SG4 run on CaMg5P4 [P-3m1] finished: cell volume V = 200.2 Å³, number of atoms in the cell = 10, volume per atom = 20.02 Å³
r²SCAN+rVV10 run on NbPCl10 [P-1] finished: volume of the conventional unit cell (Z = 2) = 617.3 Å³
PET-OMAD-S (machine-learned potential) run on Sn3SeTe2 [P-3m1] finished: cell volume = 176.0 Å³, number of formula units Z = 1
DFT-r2SCAN run on La2Ni3Si2 [C2/m] finished: unit cell volume = 249.8 Å³, number of atoms in the cell = 14
DFT-HSE06 run on Si3Te2O12 [R-3] finished: unit cell volume (hexagonal axes) = 1362 Å³, number of formula units Z = 6, volume per atom = 13.35 Å³
DFT-r2SCAN run on TaCo2B2 [I4/mmm] finished: volume of the conventional unit cell = 94.70 Å³, number of atoms in the cell = 10, volume per atom = 9.470 Å³
DFT-PBEsol run on MgFeGe [P4/nmm] finished: volume of the unit cell = 92.04 Å³, number of atoms in the cell = 6
r²SCAN+rVV10 run on MgIn3N4 [P-43m] finished: volume of the unit cell (8 atoms) = 119.0 Å³, volume per atom = 14.88 Å³
DFT-r2SCAN run on SrOsO3 [Pnma] finished: unit-cell volume (Z = 4) = 246.6 Å³
r²SCAN+U run on Sm2NiPtO6 [P21/c] finished: volume of the unit cell = 237.6 Å³, number of atoms in the cell = 20
DFT-r2SCAN run on BaAu2In2 [C2/m] finished: unit-cell volume = 269.9 Å³, number of formula units Z = 2
PET-OMat-S+D3(BJ) (machine-learned potential) run on Sn5S6Se4 [C2/m] finished: unit-cell volume = 718.9 Å³, number of formula units Z = 2
DFT-r2SCAN run on TiMo3Sn2 [P3m1] finished: unit cell volume (78 atoms) = 1667 Å³
CHGNet 0.3.0 (machine-learned potential) run on kesterite Cu2ZnGeSe4 finished: unit-cell volume (Z = 2) = 361.2 Å³
DFT-PBE run on ZrZn3 [Pm-3m] finished: volume of the conventional unit cell (4 atoms) = 67.58 Å³
DFT-r2SCAN run on Ba3MgPu2O9 [P-3m1] finished: volume of the unit cell = 229.9 Å³, number of formula units Z = 1
r²SCAN+rVV10 run on SrYO [C2/m] finished: cell volume V = 777.6 Å³, number of atoms in the cell = 24
PET-OMat-S (machine-learned potential) run on YNbN2 [P63/mmc] finished: unit cell volume (8 atoms) = 98.61 Å³
MACE-MPA-0 (machine-learned potential) run on Ni3S4 [Fd-3m] finished: volume of the unit cell (Z = 8) = 849.7 Å³, volume per atom = 15.17 Å³
r²SCAN+U run on CdNiO2 [R-3m] finished: unit cell volume (hexagonal axes, 12 atoms) = 132.1 Å³
DFT (LDA) run on YScAl2N4 [Pmm2] finished: volume of the unit cell = 83.41 Å³, number of atoms in the cell = 8
r²SCAN+rVV10 run on RhSbSe4 [C2/m] finished: cell volume V (12 atoms) = 283.3 Å³
DFT-r2SCAN run on Pb2(BO3)F [Cm] finished: volume of the unit cell (Z = 2) = 240.0 Å³
MACE-MPA-0 (machine-learned potential) run on MgZn3O4 [Pmm2] finished: unit cell volume = 98.84 Å³, number of formula units Z = 1
vdW-DF3-opt2 run on wurtzite BeO finished: volume of the conventional unit cell (4 atoms) = 27.72 Å³, volume per atom = 6.930 Å³
r²SCAN+rVV10 run on In17N12 [R3m] finished: cell volume V (hexagonal axes, Z = 3) = 1522 Å³
DFT-r2SCAN run on Rh3Al16 [Ccce] finished: conventional cell volume (Z = 4) = 1249 Å³
DFT-HSE06 run on Pr7Ni8AlBi8 [F-43m] finished: unit cell volume = 2281 Å³, number of atoms in the cell = 96, volume per atom = 23.76 Å³
r²SCAN+rVV10 run on HgZnO2 [I-42d] finished: unit cell volume = 226.7 Å³, number of formula units Z = 4
DFT (LDA) run on B2 TiPt [Pm-3m] finished: unit cell volume = 30.23 Å³, number of atoms in the cell = 2, volume per atom = 15.12 Å³
DFT-PBE run on Hf3P2Se2S [Amm2] finished: volume of the unit cell (16 atoms) = 327.1 Å³
DFT-r2SCAN run on CrMnPtGa [F-43m] finished: unit cell volume (Z = 4) = 230.6 Å³, volume per atom = 14.41 Å³